Computed values

1. Mg<sub>3</sub>Nb<sub>2</sub>O<sub>8</sub> (#64), Co on the Mg site, site 8e at 0.25 0.13 0.25: r2SCAN with HSE06 band edges free-to-bound emission linewidth at 300 K (hole capture in charge state -1) 0.50 eV